{"formula": "Sr2YTaO6", "sg": "P21/c", "case": "Y on Sr's site", "xc": "r2SCAN with HSE06 band edges", "remark": "further charges may be stable", "ZPL energy for hole capture by the 0 charge state [eV]": 4.94, "relaxation energy for hole capture in charge state 0 [eV]": 0.98, "average vibrational quantum for hole capture by a center of charge 0 [meV]": 77, "Huang–Rhys factor (lower bound) for hole capture in the 0 charge state": 12.7, "classical barrier height E_b for nonradiative h⁺ capture at q = 0 [eV]": 3.97, "PL band maximum ħω_max for radiative capture of a VBM hole in charge state 0 [eV]": 3.95}
{"formula": "zinc blende InP", "sg": "F-43m", "case": "indium-site barium", "xc": "DD-RSH-CAM", "ZPL energy for hole capture by the -1 charge state [eV]": 0.85, "average vibrational quantum for hole capture by a center of charge -1 [meV]": 18}
{"formula": "tetragonal CLi₂N₂", "sg": "I4/mmm", "case": "lithium-site vanadium", "xc": "r2SCAN with HSE06 band edges", "ZPL energy for hole capture by the 0 charge state [eV]": 3.26, "relaxation energy for hole capture in charge state 0 [eV]": 1.09, "average vibrational quantum for hole capture by a center of charge 0 [meV]": 80, "classical barrier height E_b for nonradiative h⁺ capture at q = 0 [eV]": 1.09, "PL band maximum ħω_max for radiative capture of a VBM hole in charge state 0 [eV]": 2.17, "photoluminescence linewidth at 300 K for recombination of a valence-band hole with the defect in charge state 0 [eV]": 0.73}
{"formula": "triclinic B₆Ge₂O₁₆Sr₃", "sg": "P-1", "case": "oxygen-site fluorine, 2i site at (0.19, 0.32, 0.99)", "xc": "r2SCAN with HSE06 band edges", "ZPL energy for hole capture by the -1 charge state [eV]": 4.28, "relaxation energy for hole capture in charge state -1 [eV]": 2.08, "average vibrational quantum for hole capture by a center of charge -1 [meV]": 98, "Huang–Rhys factor (lower bound) for hole capture in the -1 charge state": 21.3, "classical barrier height E_b for nonradiative h⁺ capture at q = -1 [eV]": 0.58, "PL band maximum ħω_max for radiative capture of a VBM hole in charge state -1 [eV]": 2.20}
{"formula": "hexagonal CdSe", "case": "cadmium-site chromium", "xc": "HSE06", "ZPL of the conduction-band-to-defect transition (initial charge state +1) [eV]": 1.17, "Franck–Condon relaxation energy on electron trapping by the +1 charge state [eV]": 0.33, "mean phonon energy E_ph for capture of an electron by the +1 charge state [meV]": 23, "lower bound to the Huang-Rhys S factor for electron capture at a centre in charge state +1": 14.7, "classical nonradiative multiphonon (NMP) barrier for electron capture in charge state +1 [eV]": 0.53, "peak photon energy emitted if electron capture by the +1 charge state is radiative [eV]": 0.84}
{"formula": "diamond cubic Si", "case": "substitutional hydrogen dopant", "xc": "r2SCAN with HSE06 band edges", "ZPL of the conduction-band-to-defect transition (initial charge state +1) [eV]": 0.75, "Franck–Condon relaxation energy on electron trapping by the +1 charge state [eV]": 0.18, "mean phonon energy E_ph for capture of an electron by the +1 charge state [meV]": 54, "lower bound to the Huang-Rhys S factor for electron capture at a centre in charge state +1": 3.4, "classical nonradiative multiphonon (NMP) barrier for electron capture in charge state +1 [eV]": 0.44, "peak photon energy emitted if electron capture by the +1 charge state is radiative [eV]": 0.57}
{"formula": "orthorhombic BiIO₄", "sg": "Pca2₁", "case": "bismuth-site lead", "xc": "r2SCAN+rVV10 with HSE06 band edges", "remark": "further charges may be stable", "ZPL of the conduction-band-to-defect transition (initial charge state 0) [eV]": 2.46, "Franck–Condon relaxation energy on electron trapping by the 0 charge state [eV]": 0.87, "mean phonon energy E_ph for capture of an electron by the 0 charge state [meV]": 54, "lower bound to the Huang-Rhys S factor for electron capture at a centre in charge state 0": 16.0, "peak photon energy emitted if electron capture by the 0 charge state is radiative [eV]": 1.59}
{"formula": "monoclinic P₂S₇", "sg": "P2₁/c", "case": "phosphorus-site vacancy, at (0.34, 0.71, 0.82) on a 4e lattice site", "xc": "r2SCAN+rVV10 with HSE06 band edges", "remark": "From another starting structure this defect rearranged the whole cell, so a lower form exists, its energies are upper limits, and its levels may be wrong", "ZPL energy for hole capture by the -1 charge state [eV]": 1.53, "relaxation energy for hole capture in charge state -1 [eV]": 0.52, "average vibrational quantum for hole capture by a center of charge -1 [meV]": 30, "classical barrier height E_b for nonradiative h⁺ capture at q = -1 [eV]": 0.50, "PL band maximum ħω_max for radiative capture of a VBM hole in charge state -1 [eV]": 1.01, "photoluminescence linewidth at 300 K for recombination of a valence-band hole with the defect in charge state -1 [eV]": 0.41}
{"formula": "orthorhombic B₄O₇Pb", "sg": "Pmn2₁", "case": "lead-site neodymium", "xc": "r2SCAN with HSE06 band edges", "remark": "further charges may be stable", "ZPL energy for hole capture by the 0 charge state [eV]": 4.96, "relaxation energy for hole capture in charge state 0 [eV]": 0.73, "average vibrational quantum for hole capture by a center of charge 0 [meV]": 102, "Huang–Rhys factor (lower bound) for hole capture in the 0 charge state": 7.2, "classical barrier height E_b for nonradiative h⁺ capture at q = 0 [eV]": 6.08, "PL band maximum ħω_max for radiative capture of a VBM hole in charge state 0 [eV]": 4.23}
{"formula": "tetragonal Hf₂Pt₄Sb₄Zr", "sg": "I-42m", "case": "interstitial hydrogen", "xc": "r2SCAN with HSE06 band edges", "ZPL of the conduction-band-to-defect transition (initial charge state 0) [eV]": 0.93, "Franck–Condon relaxation energy on electron trapping by the 0 charge state [eV]": 1.01}
{"formula": "arsenopyrite-type RuSbTe", "case": "tellurium-site vacancy", "xc": "r2SCAN with HSE06 band edges", "remark": "further charges may be stable", "ZPL of the conduction-band-to-defect transition (initial charge state +1) [eV]": 0.72, "Franck–Condon relaxation energy on electron trapping by the +1 charge state [eV]": 0.10, "peak photon energy emitted if electron capture by the +1 charge state is radiative [eV]": 0.62, "PL FWHM (300 K, electron capture, initial charge +1) [eV]": 0.17}
{"formula": "LiMg2RuH7", "sg": "P63/mmc", "case": "H vacancy, site 2c at 1/3 2/3 0.25", "xc": "r2SCAN with HSE06 band edges", "remark": "further charges may be stable", "ZPL energy for hole capture by the 0 charge state [eV]": 3.38, "relaxation energy for hole capture in charge state 0 [eV]": 1.19, "average vibrational quantum for hole capture by a center of charge 0 [meV]": 43, "Huang–Rhys factor (lower bound) for hole capture in the 0 charge state": 27.4, "classical barrier height E_b for nonradiative h⁺ capture at q = 0 [eV]": 1.01, "PL band maximum ħω_max for radiative capture of a VBM hole in charge state 0 [eV]": 2.19}